Simulation summary

compound & space group & case & expt. & theory & remark & result \\
\hline
wurtzite ZnO & P63mc & Ga on Zn's site & ZnO (P63mc): defect level below the conduction band = 54.5 meV (for Ga, donor, Ga on Zn site, photoluminescence) & HSE06 & further charges may be stable & E$_{c}$ − ε(+/0) 0.03 eV \\
orthorhombic N3 Ta1 Zn2 & Cmc2$_{1}$, #36 & Fe incorporated on the Zn sublattice & - & r2SCAN with HSE06 band edges & - & E$_{c}$ − ε(2+/+) 3.40 eV; ε(+/0) − E$_{v}$ 2.04 eV; E$_{c}$ − ε(+/0) 1.45 eV; ε(0/-) − E$_{v}$ 3.04 eV; E$_{c}$ − ε(0/-) 0.45 eV \\